crystal	space group	method	result
cubic Li2AgSb	F-43m, cubic	DFT-PBE	unit-cell volume 294.8 Å³; number of atoms in the cell 16
orthorhombic WRu4Al3	Cmmm, orthorhombic	PET-MAD-S 1.6 (machine-learned potential)	unit-cell volume (Z = 4) 439.1 Å³
rhombohedral Zr3Mo3GaSn	R3, rhombohedral	SevenNet-l3i5 (machine-learned potential)	unit-cell volume (hexagonal axes) 443.1 Å³; number of atoms in the cell 24
orthorhombic ScAgGaSn	Pmmm, orthorhombic	vdW-DF2	unit-cell volume (Z = 1) 88.21 Å³; volume per atom 22.05 Å³
trigonal LaMg2Bi2	P-3m1, trigonal	r²SCAN+rVV10	unit-cell volume (Z = 1) 152.3 Å³
monoclinic Pd5PtTe4	C2, monoclinic	DFT-PBEsol	unit-cell volume 415.6 Å³; number of formula units Z 2; volume per atom 20.78 Å³
tetragonal TaAu8	I4/mmm, tetragonal	DFT-r2SCAN	unit-cell volume (18 atoms) 316.4 Å³
Li8O2Br3Cl	Amm2	DFT (LDA)	unit-cell volume 378.7 Å³; number of formula units Z 2
Na2SrGeS4	R3c	vdW-DF2	unit-cell volume (hexagonal axes, Z = 18) 3581 Å³
trigonal NbSn2S6	P-31m, trigonal	rev-vdW-DF2	unit-cell volume (Z = 1) 202.0 Å³; volume per atom 22.44 Å³
tetragonal TaGa2Al3	P-4m2, tetragonal	optB88-vdW	unit-cell volume (Z = 1) 104.3 Å³
trigonal BeZnTe2	P3m1, trigonal	DFT-r2SCAN	unit-cell volume (4 atoms) 102.4 Å³